Simulation summary

| Formula | Symmetry | Method | Result |
|---|---|---|---|
| C10H14MnO9 | P-1, triclinic | r2SCAN+rVV10 | in-plane electron effective mass 19 m₀; density-of-states mass of conduction electrons 4.6 m₀; Nc at 300 K 2.5e+20 cm⁻³; separation between the lowest conduction band and the next one of the same spin 0.03 eV; m*_DOS,h 13 m₀; NV (300 K) 1.2e+21 cm⁻³ |
| CuN4O10 | P21/m | r2SCAN+rVV10 | in-plane electron effective mass 21 m₀; density-of-states mass of conduction electrons 15 m₀; Nc at 300 K 1.5e+21 cm⁻³; separation between the lowest conduction band and the next one of the same spin 0.18 eV; effective mass of holes 22 m₀; hole effective mass parallel to the layers 16 m₀ |
| CoAsO4 | C2/m, monoclinic | r2SCAN+U+rVV10 | in-plane electron effective mass 0.92 m₀; density-of-states mass of conduction electrons 1.6 m₀; Nc at 300 K 5.1e+19 cm⁻³; gap to the next-higher conduction band 0.88 eV; effective mass of holes 3.2 m₀; hole effective mass parallel to the layers 2.6 m₀ |
| ThPb2F8 | C2/m, monoclinic | r2SCAN+rVV10 | in-plane electron effective mass 0.83 m₀; density-of-states mass of conduction electrons 1.5 m₀; Nc at 300 K 4.8e+19 cm⁻³; gap to the next-higher conduction band 0.37 eV; effective mass of holes 4.6 m₀; hole effective mass parallel to the layers 4.3 m₀ |
| Re2VO9 | Cmc21, orthorhombic | r2SCAN+U+rVV10 | in-plane electron effective mass 2.2 m₀; density-of-states mass of conduction electrons 3.7 m₀; Nc at 300 K 1.8e+20 cm⁻³; separation between the lowest conduction band and the next one of the same spin 0.01 eV; m*_DOS,h 17 m₀; NV (300 K) 1.7e+21 cm⁻³ |
| Au2PtF8 | P-1, triclinic | r2SCAN+rVV10 | in-plane electron effective mass 1.7 m₀; density-of-states mass of conduction electrons 6.9 m₀; Nc at 300 K 4.6e+20 cm⁻³; gap to the next-higher conduction band 1.78 eV; effective mass of holes 7.6 m₀; hole effective mass parallel to the layers 10 m₀ |
| LaUSe4 | C2/m | r2SCAN+rVV10 | in-plane electron effective mass 6.0 m₀; density-of-states mass of conduction electrons 9.9 m₀; Nc at 300 K 7.8e+20 cm⁻³; separation between the lowest conduction band and the next one of the same spin 0.00 eV; effective mass of holes 5.1 m₀; hole effective mass parallel to the layers 5.2 m₀ |
| TeSeO4 | Pmmn | r2SCAN+rVV10 | in-plane electron effective mass 1.9 m₀; density-of-states mass of conduction electrons 2.1 m₀; Nc at 300 K 7.5e+19 cm⁻³; gap to the next-higher conduction band 0.14 eV; effective mass of holes 1.1 m₀; hole effective mass parallel to the layers 1.3 m₀ |
| Ti3Pb2O8 | C2/m, monoclinic | r2SCAN+rVV10 | in-plane electron effective mass 1.5 m₀; density-of-states mass of conduction electrons 1.8 m₀; Nc at 300 K 5.9e+19 cm⁻³; gap to the next-higher conduction band 0.36 eV; effective mass of holes 0.67 m₀; hole effective mass parallel to the layers 1.1 m₀ |
| PbO | Cmcm | r2SCAN+rVV10 | in-plane electron effective mass 0.34 m₀; density-of-states mass of conduction electrons 0.73 m₀; Nc at 300 K 1.5e+19 cm⁻³; gap to the next-higher conduction band 1.29 eV; effective mass of holes 0.80 m₀; hole effective mass parallel to the layers 0.59 m₀ |
| HgPuI3 | P-1 | r2SCAN+rVV10 | in-plane electron effective mass 16 m₀; density-of-states mass of conduction electrons 12 m₀; Nc at 300 K 1e+21 cm⁻³; separation between the lowest conduction band and the next one of the same spin 0.03 eV; effective mass of holes 2.9 m₀; hole effective mass parallel to the layers 3.3 m₀ |
| V3MgI8 | C2/m, monoclinic | r2SCAN+U+rVV10 | in-plane electron effective mass 3.7 m₀; density-of-states mass of conduction electrons 8.6 m₀; Nc at 300 K 6.3e+20 cm⁻³; separation between the lowest conduction band and the next one of the same spin 0.00 eV; effective mass of holes 10 m₀; hole effective mass parallel to the layers 9.3 m₀ |